Simulation summary

* SbAlP2 (space group R3m): PBE unit-cell volume (hexagonal axes, 12 atoms) 321.1 Å³